Computed values

Calculations on cubic BaNbO$_3$ (100)/tetragonal AgIn$_5$Se$_8$ (001) with r2SCAN+rVV10 with HSE06 band edges (remark: this method failed a lab check: a barrier's change between two metals on one substrate) yield a Φ$_{Bn}$ of -0.16 eV and a Φ$_{Bp}$ of 1.34 eV.
With r2SCAN+rVV10 with HSE06 band edges, we obtain for hexagonal PtSb (10-10)/orthorhombic Y$_3$GaO$_6$ (110), lattice match 2 (remark: this method failed a lab check: a barrier's change between two metals on one substrate) a Φ$_{Bn}$ of 2.51 eV and a Φ$_{Bp}$ of 2.92 eV.
With r2SCAN+rVV10 with HSE06 band edges, we obtain for cubic Ag (110)/rhombohedral Sr$_2$NI (10-14) (remark: this method failed a lab check: a barrier's change between two metals on one substrate) a Φ$_{Bn}$ of 1.31 eV and a Φ$_{Bp}$ of 1.48 eV.
Calculations on the c-BN (001)–LaC$_2$ interface with r2SCAN with HSE06 band edges (remark: this method failed its lab check) yield a Φ$_{Bn}$ of 3.51 eV and a Φ$_{Bp}$ of 2.27 eV.